Simulation summary

HfMo7 [Im-3m] | r²SCAN | energy above hull 37 meV/atom | cohesive energy 5.75 eV/atom | states at Fermi level 0.47 per eV per atom | unenhanced Sommerfeld coefficient 8.96 mJ/(mol K²) | density 10.95 g/cm³ | formation energy with spin-orbit coupling -0.029 eV/atom
Sr4Pt3P [Pmm2] | r²SCAN | energy above hull 52 meV/atom | cohesive energy 4.43 eV/atom | states at Fermi level 0.31 per eV per atom | unenhanced Sommerfeld coefficient 5.84 mJ/(mol K²) | density 7.48 g/cm³ | formation energy with spin-orbit coupling -0.937 eV/atom
ScMgZn10 [Pmmm] | r²SCAN | energy above hull 49 meV/atom | cohesive energy 1.86 eV/atom | states at Fermi level 0.28 per eV per atom | unenhanced Sommerfeld coefficient 8.0 mJ/(mol K²) | density 6.36 g/cm³
Sc2PtGa [P4/mmm] | r²SCAN | energy above hull 44 meV/atom | cohesive energy 5.14 eV/atom | states at Fermi level 0.38 per eV per atom | unenhanced Sommerfeld coefficient 3.60 mJ/(mol K²) | density 8.10 g/cm³ | formation energy with spin-orbit coupling -0.981 eV/atom
tantalum tetratelluride (TaTe4) [P4/ncc] | r2SCAN+rVV10 | energy above hull 0.0 meV/atom | cohesive energy 3.97 eV/atom | states at Fermi level 0.15 per eV per atom | unenhanced Sommerfeld coefficient 1.75 mJ/(mol K²) | density 7.76 g/cm³ | formation energy with spin-orbit coupling -0.289 eV/atom
CaPt3Ge2 [C2/m] | r²SCAN | energy above hull 0.0 meV/atom | cohesive energy 5.28 eV/atom | states at Fermi level 0.34 per eV per atom | unenhanced Sommerfeld coefficient 4.74 mJ/(mol K²) | density 11.99 g/cm³ | formation energy with spin-orbit coupling -0.770 eV/atom
YbFe6Ga6 [Immm] | r²SCAN | energy above hull 3 meV/atom | cohesive energy 3.86 eV/atom | states at Fermi level 0.50 per eV per atom | unenhanced Sommerfeld coefficient 15.5 mJ/(mol K²) | density 8.41 g/cm³ | formation energy with spin-orbit coupling -0.250 eV/atom
germanium monoarsenide (GeAs) [R-3m] | r2SCAN+rVV10 | energy above hull 31 meV/atom | cohesive energy 3.59 eV/atom | states at Fermi level 0.04 per eV per atom | unenhanced Sommerfeld coefficient 0.20 mJ/(mol K²) | density 5.09 g/cm³ [experimental value: GeAs (tetragonal high-pressure phase (distorted NaCl), quenched, I4mm): density = 6.1 g/cm³ (X-ray density)]
Hf4SbAs2P [P-6m2] | r²SCAN | energy above hull 74 meV/atom | cohesive energy 5.70 eV/atom | states at Fermi level 0.24 per eV per atom | unenhanced Sommerfeld coefficient 4.48 mJ/(mol K²) | density 10.41 g/cm³ | formation energy with spin-orbit coupling -1.063 eV/atom
Ba2AgZn3 [Fmmm] | r²SCAN | energy above hull 27 meV/atom | cohesive energy 2.12 eV/atom | states at Fermi level 0.62 per eV per atom | unenhanced Sommerfeld coefficient 8.82 mJ/(mol K²) | density 5.59 g/cm³
La3RhAl [C2/m] | r²SCAN | energy above hull 69 meV/atom | cohesive energy 4.66 eV/atom | states at Fermi level 0.77 per eV per atom | unenhanced Sommerfeld coefficient 9.10 mJ/(mol K²) | density 6.29 g/cm³
LaNiRhB2C [I-4m2] | r²SCAN | energy above hull 0.0 meV/atom | cohesive energy 6.27 eV/atom | states at Fermi level 0.17 per eV per atom | unenhanced Sommerfeld coefficient 2.46 mJ/(mol K²) | density 7.52 g/cm³
RuRh2 [I4/mmm] | r²SCAN | energy above hull 9 meV/atom | cohesive energy 5.72 eV/atom | states at Fermi level 0.93 per eV per atom | unenhanced Sommerfeld coefficient 6.57 mJ/(mol K²) | density 12.45 g/cm³
Ag4Au8Ga [Pmm2] | r²SCAN | energy above hull 53 meV/atom | cohesive energy 3.25 eV/atom | states at Fermi level 0.25 per eV per atom | unenhanced Sommerfeld coefficient 7.7 mJ/(mol K²) | density 14.41 g/cm³ | formation energy with spin-orbit coupling -0.039 eV/atom
RaAmTa2O7 [Immm] | r²SCAN | energy above hull 0.0 meV/atom | cohesive energy 6.82 eV/atom | states at Fermi level 0.31 per eV per atom | unenhanced Sommerfeld coefficient 7.9 mJ/(mol K²) | density 9.59 g/cm³ | formation energy with spin-orbit coupling -3.217 eV/atom
Ca3MgIr3 [Cmcm] | r²SCAN | energy above hull 0.0 meV/atom | cohesive energy 4.64 eV/atom | states at Fermi level 0.29 per eV per atom | unenhanced Sommerfeld coefficient 4.76 mJ/(mol K²) | density 7.70 g/cm³ | formation energy with spin-orbit coupling -0.443 eV/atom
Rh2ZnB [R3m] | r²SCAN | energy above hull 109 meV/atom | cohesive energy 5.01 eV/atom | states at Fermi level 0.46 per eV per atom | unenhanced Sommerfeld coefficient 4.36 mJ/(mol K²) | density 9.50 g/cm³
Mg2AgAu3 [P4/mmm] | r²SCAN | energy above hull 9 meV/atom | cohesive energy 3.19 eV/atom | states at Fermi level 0.27 per eV per atom | unenhanced Sommerfeld coefficient 3.78 mJ/(mol K²) | density 11.85 g/cm³ | formation energy with spin-orbit coupling -0.436 eV/atom
RhPd14Zn [Amm2] | r²SCAN | energy above hull 35 meV/atom | cohesive energy 4.08 eV/atom | states at Fermi level 1.08 per eV per atom | unenhanced Sommerfeld coefficient 40.6 mJ/(mol K²) | density 11.61 g/cm³
Y3Co2Si2 [Pbcm] | r²SCAN | energy above hull 48 meV/atom | cohesive energy 5.03 eV/atom | states at Fermi level 0.47 per eV per atom | unenhanced Sommerfeld coefficient 7.84 mJ/(mol K²) | density 5.54 g/cm³
VCrB4 [I-4m2] | r²SCAN | energy above hull 16 meV/atom | cohesive energy 6.03 eV/atom | states at Fermi level 0.32 per eV per atom | unenhanced Sommerfeld coefficient 4.44 mJ/(mol K²) | density 5.21 g/cm³
Mn3Cr2Te8 [P-3m1] | r2SCAN+rVV10 | energy above hull 10 meV/atom | cohesive energy 3.36 eV/atom | states at Fermi level 0.39 per eV per atom | unenhanced Sommerfeld coefficient 12.0 mJ/(mol K²) | density 6.31 g/cm³ | formation energy with spin-orbit coupling -0.445 eV/atom
UTeS [Pnma] | r²SCAN | energy above hull 0.0 meV/atom | cohesive energy 5.03 eV/atom | states at Fermi level 0.14 per eV per atom | unenhanced Sommerfeld coefficient 0.99 mJ/(mol K²) | density 8.81 g/cm³ | formation energy with spin-orbit coupling -1.464 eV/atom
La5Sb3Br [P63/mcm] | r2SCAN+rVV10 | energy above hull 0.0 meV/atom | cohesive energy 4.90 eV/atom | states at Fermi level 0.58 per eV per atom | unenhanced Sommerfeld coefficient 12.42 mJ/(mol K²) | density 6.96 g/cm³ | formation energy with spin-orbit coupling -1.459 eV/atom
Ba2Pd4Sn3As [P-4m2] | r²SCAN | energy above hull 48 meV/atom | cohesive energy 4.06 eV/atom | states at Fermi level 0.49 per eV per atom | unenhanced Sommerfeld coefficient 11.5 mJ/(mol K²) | density 7.87 g/cm³ | formation energy with spin-orbit coupling -0.746 eV/atom
Zr2Ga3Al3 [Pmmm] | r²SCAN | energy above hull 61 meV/atom | cohesive energy 4.32 eV/atom | states at Fermi level 0.45 per eV per atom | unenhanced Sommerfeld coefficient 8.48 mJ/(mol K²) | density 5.78 g/cm³
Sn6PSe3S2 [C2/m] | r2SCAN+rVV10 | energy above hull 73 meV/atom | cohesive energy 3.57 eV/atom | states at Fermi level 0.27 per eV per atom | unenhanced Sommerfeld coefficient 7.8 mJ/(mol K²) | density 5.83 g/cm³ | formation energy with spin-orbit coupling -0.341 eV/atom
Cu3SnF8 [C222] | r²SCAN | energy above hull 154 meV/atom | cohesive energy 3.72 eV/atom | states at Fermi level 0.53 per eV per atom | unenhanced Sommerfeld coefficient 15.1 mJ/(mol K²) | density 4.46 g/cm³ | formation energy with spin-orbit coupling -1.886 eV/atom
La2AgAl7 [P-4m2] | r²SCAN | energy above hull 12 meV/atom | cohesive energy 4.01 eV/atom | states at Fermi level 0.27 per eV per atom | unenhanced Sommerfeld coefficient 6.3 mJ/(mol K²) | density 4.51 g/cm³
CuAu6 [R-3m] | r²SCAN | energy above hull 44 meV/atom | cohesive energy 3.47 eV/atom | states at Fermi level 0.27 per eV per atom | unenhanced Sommerfeld coefficient 4.41 mJ/(mol K²) | density 17.52 g/cm³ | formation energy with spin-orbit coupling 0.022 eV/atom
ErCo2Si2 [I4/mmm] | r²SCAN | energy above hull 0.0 meV/atom | states at Fermi level 0.41 per eV per atom | unenhanced Sommerfeld coefficient 4.80 mJ/(mol K²) | density 8.01 g/cm³
Zr6C5O [C2/m] | r²SCAN | energy above hull 0.0 meV/atom | cohesive energy 7.63 eV/atom | states at Fermi level 0.21 per eV per atom | unenhanced Sommerfeld coefficient 5.9 mJ/(mol K²) | density 6.68 g/cm³